Computed values

K2NiP2 in Cmcm by r²SCANh => E_form -0.61 eV per atom